Calculated properties

r2SCAN+rVV10 predicts that ZnGaSiO<sub>x</sub> glass (Zn:Ga:Si = 58:24:18) (remark: a learned potential made the glass; this method failed its lab check; its conductivities tend to be low) has a thermal conductivity at 600 K from Allen-Feldman theory of 0.773 W m-1 K-1.

r2SCAN+rVV10 gives In–Se–S glass (8 at.% In, 61 at.% Se and 31 at.% S) (remark: a learned potential made the glass; this method failed its lab check; its conductivities tend to be low) a thermal conductivity at 100 K from Allen-Feldman theory of 0.122 W m-1 K-1, a thermal conductivity at 150 K from Allen-Feldman theory of 0.128 W m-1 K-1, a thermal conductivity at 200 K from Allen-Feldman theory of 0.130 W m-1 K-1, a thermal conductivity at 250 K from Allen-Feldman theory of 0.131 W m-1 K-1, a thermal conductivity at 400 K from Allen-Feldman theory of 0.132 W m-1 K-1 and a thermal conductivity at 500 K from Allen-Feldman theory of 0.132 W m-1 K-1.